Computed values

PBE+D3 predicts that CdAl (space group R-3m) has a cell volume (hexagonal axes) of 115.8 Å³, a number of formula units Z of 3 and a volume per atom of 19.31 Å³.
PET-MAD-S 1.6 (machine-learned potential) predicts that bct tin (space group I4/mmm, #139) has a volume of the conventional unit cell (2 atoms) of 54.00 Å³.
DFT (PBE) gives ZrAl (space group P4/mmm, #123) a unit cell volume (2 atoms) of 38.66 Å³.
r2SCAN meta-GGA predicts that PaHfPt4 (space group I4mm) has a cell volume V of 223.1 Å³ and a number of atoms in the cell of 12.
r2SCAN meta-GGA gives IrPd<sub>2</sub>Al<sub>2</sub>Pb (space group P4/nmm, #129) a volume of the unit cell (12 atoms) of 210.1 Å³.
PET-OMAD-S (machine-learned potential) predicts that SnPbTe<sub>2</sub> (space group P4/mmm, #123) has a unit cell volume (Z = 1) of 129.3 Å³.
PET-OMAD-S (machine-learned potential) predicts that YScInN<sub>3</sub> (space group P3m1, #156) has a cell volume V (6 atoms) of 75.81 Å³.
DFT (PBE) predicts that Lu<sub>3</sub>Pt<sub>2</sub>CoBi<sub>3</sub> (space group Imm2, #44) has a unit cell volume of 433.3 Å³ and a number of atoms in the cell of 18.